| Crystal | Space group | Theory | Re(ε) at 633 nm | Imaginary part of the dielectric constant at a wavelength of 633 nm |
|---|---|---|---|---|
| LuPbH | P-6m2 | r2SCAN | 13 | 17 |
| Er5Si3 | P63/mcm, #193 | r2SCAN | 3.6 | 19 |
| Sc6SiP2S3 | C2/m | r2SCAN | 4.9 | 9.8 |
| In3Ca2Ge2 | Cmmm, #65 | r2SCAN | -13 | 21 |
| Zn8Au3La3 | C2/m, #12 | r2SCAN | -7.3 | 22 |
| Ni4ZrGe2 | P42/mnm, #136 | r2SCAN | -5.3 | 16 |
| ordered SrGa0.5Al3.5 | P-4m2, #115 | r2SCAN | 5.5 | 33 |
| Bi3Se4 | C2/m, #12 | r²SCAN+rVV10 | 17 | 12 |
| YNiCuAl | R3m | r2SCAN | -4.5 | 13 |
| NiRb2Br6 | Fm-3m, #225 | r²SCAN+U+rVV10 | 2.5 | 0.80 |
| Zn7Ru | Fm-3m, #225 | r2SCAN | 15 | 29 |
| ZnPtLa | Pnma, #62 | r2SCAN | -2.6 | 13 |